{"formula": "La2ScGa2", "sg": "Immm, orthorhombic", "xc": "r2SCAN", "ΔHf [eV atom⁻¹]": -0.5}
{"formula": "Ba5H(BO3)3", "sg": "C2221", "xc": "r2SCAN", "O 2p electron count per atom (filled states)": 5.2, "band center ε_2p − E_VBM of occupied O states [eV]": -2.33}